Calculated properties

Crystal	Symmetry	Case	Method	Remark	Result
TlSc(SO4)2	P-3m1	-	HSE06	-	theoretical band gap 6.17 eV
silver nickel titanium selenide (Ag2NiTi2Se6)	P-31m	-	r²SCAN	-	Neel temperature 54 K; mean field temperature 67 K; Curie Weiss temperature 18 K; magnon bandwidth 23 meV; fastest magnon speed 7.0 km/s
Heusler MgNi2In	Fm-3m	(111) face, no spin	r²SCAN	-	surface energy 1.51 J/m2
a-Hf0.4Al0.31Ta0.29O1.99	-	-	r2SCAN+rVV10	a learned potential made the glass	density 7.465 g/cm³; Young's modulus 129.520 GPa; mean coordination of the cations 5.710; mean bond length 1.993 Å; formation energy -3.351 eV/atom
CaAsP2	P-1	-	r²SCAN	-	bulk modulus 52 GPa
TiSbS4	P2/m	-	r2SCAN+rVV10	-	unscreened plasma energy of free electrons 2.78 eV; least unscreened plasma energy over polarisations 0.66 eV; lowest plasmon 0.88 eV; interband onset 0.85 eV; width of clear window above plasmon 0.00 eV; sunlight absorbed by an opaque piece 66 %
AgNiIrF6	P-31c	-	r2SCAN+U	-	vibrational free energy (50 K) 49 meV/atom; vibrational free energy (100 K) 46 meV/atom; vibrational free energy (200 K) 31 meV/atom; vibrational free energy (298 K) 8 meV/atom; vibrational free energy (600 K) -103 meV/atom; vibrational free energy (1000 K) -307 meV/atom
francium sodium selenide (FrNaSe)	P4/nmm	-	r2SCAN+D4	-	mean electronic relative permittivity 3.999; long-wavelength refractive index (mean over directions) 2.000; birefringence (extraordinary less ordinary index) -0.008
chromium oxide (Cr3O8)	C2/m	-	r2SCAN+U+rVV10	-	net moment 0.00 μB/atom
Sr2YAgSe4	P2/m	-	r2SCAN+rVV10	-	elastic constant (C11) 96.1 GPa; elastic constant (C12) 33.5 GPa; elastic constant (C13) 40.9 GPa; elastic constant (C22) 98.4 GPa; elastic constant (C23) 39.7 GPa; elastic constant (C33) 83.2 GPa
cesium rubidium indium phosphide (Cs2RbInP2)	Ibam	-	r2SCAN+rVV10	-	energy above hull 0.0 meV/atom; cohesive energy 2.57 eV/atom; density 4.15 g/cm³
RbVBP2O8(OH)	P2_1/c	-	r2SCAN+U	-	electron mass (along c) 8.3 m_e; electron mass (along b) 33 m_e
C9H6Br3F6N3O4S2	P-1	-	r2SCAN+rVV10	-	electrons per atom (filled shells, C 2p) 2.4; band centre from the valence band top (filled shells, C 2p) -5.50 eV; electrons per atom (filled shells, H 1s) 0.6; band centre from the valence band top (filled shells, H 1s) -6.00 eV; electrons per atom (filled shells, O 2p) 4.8; band centre from the valence band top (filled shells, O 2p) -3.60 eV
Hg6Si2O7	C2/m	-	r²SCAN	-	rms displacement along one axis at 298 K (Hg) 0.126 Å; rms displacement along one axis at 298 K (Si) 0.094 Å; rms displacement along one axis at 298 K (O) 0.126 Å
C25H20BrNO3	P1	-	HISS+SOC	-	theoretical smallest direct gap 4.706 eV
niobium palladium antimonide (NbPd9Sb2)	P4/mmm	-	r²SCAN	-	states at the Fermi level per eV per atom of its element (Nb 4d) 0.93; states at the Fermi level per eV per atom of its element (Pd 4d) 0.48; states at the Fermi level per eV per atom of its element (Sb 5s) 0.064; states at the Fermi level per eV per atom of its element (Sb 5p) 1.08